Simulation summary

crystal, space group, system, method, remark, result
Zn3Se2S, Cc, temp. 300 K, DFT (r2SCAN), -, median mean free path of heat carriers 230 nm; median velocity of the phonons responsible for heat conduction 2.5 km/s; κ-weighted median phonon relaxation time 77 ps
potassium pentafluoroaluminate (K2AlF5), P4/mmm, -, DFT (r2SCAN), -, electron effective mass m* 0.65 m0
monoclinic CoGe(100)/hexagonal Nb3Te4(11-20) interface, -, -, r2SCAN+rVV10, -, work of separation 1.67 J/m^2; shortest interatomic distance across the interface 2.45 angstrom; contact potential difference Φ(CoGe) − Φ(Nb3Te4) 0.10 eV
tetragonal tin monoxide, -, "vacancy-assisted diffusion of substitutional N on O sites, singly positive", hybrid DFT (HSE06), this method missed its lab check, energy barrier for diffusion within the (0 0 1) plane 1.20 eV
"SrZr0.75Ti0.25O3/Ba0.5Pb0.5HfO3 heterojunction, (001) orientation, at the in-plane lattice constant of SrZr0.75Ti0.25O3", -, -, a dielectric-dependent hybrid+SOC, this method failed a lab check: barrier for electrons, barrier height for electrons going from SrZr0.75Ti0.25O3 to Ba0.5Pb0.5HfO3 0.018 eV
C12H10Hg, P21/c, -, r2SCAN+rVV10 shifted to the HSE06 gap, -, refractive index n along [010] at λ = 589 nm 1.85; principal refractive index at 589 nm (axis inclined 23° to c) 1.88; 589 nm refractive index along an indicatrix axis inclined at 47° to a 2.11
InSiAs, Imm2, -, AFQMC on cohesion (against r2SCAN+rVV10), -, AFQMC correction to E_coh -0.09 eV per atom
ScNiPb, P-62m, -, DFT (r2SCAN), -, L* 77; CIE a* -1; b* coordinate in CIELAB colour space -4; C* value in CIELAB color space 4
rock-salt scandium monoselenide, -, -, DFT (r2SCAN), -, avg. on-site spring constant k of Sc 71 N/m; avg. on-site spring constant k of Se 130 N/m
Ag2AuAl, I4/mmm, -, DFT (r2SCAN), -, volume-specific absorption cross-section σ_abs/V of a small sphere in H₂O (400–700 nm) 17 μm²/μm³; volume-specific absorption cross-section σ_abs/V of a small sphere in H₂O (700–1350 nm) 2.4 μm²/μm³
AgPt6Sb, Fm-3m, in the unit cell of Pt6CuSb, SG4, -, lowest zone-center optical phonon frequency (negative if imaginary) 43.79 cm⁻¹
Au3Pd3Nb2Mg4, I4/mmm, -, hybrid DFT (HSE06), doubtful: the cell and its end members may not have kept one structure, mixing enthalpy with respect to P4/mmm Mg2NbPd3 and P4/mmm Mg2NbAu3 8.669 meV per atom